Task: estimate the HSE06 result for Bi2TiO5 in Cmc21.
Answer: theoretical min. direct gap 4.12 eV

Task: estimate the r2SCAN+rVV10 result for Ga₂TeS₄ in I4/m, No. 87.
Answer: average partial charge on gallium by Bader partitioning 1.30 e, average partial charge on tellurium by Bader partitioning 0.69 e and average partial charge on sulfur by Bader partitioning -0.82 e

Task: estimate the r2SCAN+U result for Pu₂RbBr₅ in I4/mcm, No. 140.
Answer: E_above_hull 0.0 meV/atom and density ρ 6.22 g/cm^3

Q: What does r2SCAN give for AuTi₃ in P4/mmm, No. 123 (-1% equibiaxial strain in (001))?
A: The a is 2.932 Å, the c lattice constant is 7.880 Å, the density ρ is 8.351 g/cm^3, the average nearest-neighbor distance is 2.859 Å, the shortest Au nearest-neighbour distance is 2.858 Å and the longest center-to-vertex distance in the Au coordination polyhedron is 2.932 Å.

Q: What does r2SCAN give for PuScCdO₆ in P3̄1c, No. 163?
A: The E_above_hull is 53 meV/atom, the cohesive energy per atom is 5.32 eV/atom, the density ρ is 6.85 g/cm^3 and the formation energy with SOC is -2.569 eV/atom.

Q: What does r2SCAN+rVV10 give for C₁₀H₁₂CdN₁₀O₄S₂ in P2₁/c, No. 14?
A: The E_above_hull is 262 meV/atom, the cohesive energy per atom is 4.61 eV/atom and the density ρ is 1.96 g/cm^3.

Task: estimate the LDA result for ordered Sn₀.₇₅Si₀.₂₅ in Pmma, No. 51 (remark: without LO-TO splitting).
Answer: top zone-centre optical mode 335 1/cm

Task: estimate the r2SCAN result for Ba4SrAl5Sn in P-6m2.
Answer: average partial charge on barium by Bader partitioning 1.07 e, average partial charge on strontium by Bader partitioning 1.29 e, average partial charge on aluminum by Bader partitioning -0.66 e and average partial charge on tin by Bader partitioning -2.25 e

Task: estimate the r2SCAN result for ZnAu₃Mg₅ in P6₃/mcm, No. 193.
Answer: bare Drude plasma energy 6.53 eV, lowest-energy plasmon 8.96 eV, −ε_1/ε_2 at 633 nm 1.8, α_s (opaque sample) 16 %, VLT (10 nm film) 24 % and width of the hyperbolic frequency range 0.00 eV

Task: estimate the r2SCAN result for Al₂Zn₄Hf₃ in C2/m, No. 12.
Answer: EFG tensor eigenvalue V_zz for Al 1.99 ×10²¹ V/m², electric field gradient asymmetry η at the aluminum nucleus 0.12, magnitude of e²qQ/h at the Al site 7.06 MHz and highest Al NQR frequency 2.11 MHz

Task: estimate the r2SCAN+rVV10 with HSE06 band edges result for a vacant silicon site (VSi) in Ca₂SiSe₄ in Pnma, No. 62 (remark: further charges may be stable).
Answer: (+2/+1) defect level above the top of the valence band 1.07 eV, (+2/+1) defect level below the bottom of the conduction band 2.38 eV, (+1/0) defect level above the top of the valence band 1.18 eV, (+1/0) defect level below the bottom of the conduction band 2.27 eV, (0/-2) defect level above the top of the valence band 2.04 eV and (0/-2) defect level below the bottom of the conduction band 1.42 eV

Q: What does r2SCAN give for Cs2TlPu3O12 in C2/m?
A: The atomic volume is 17.9 Å^3/atom.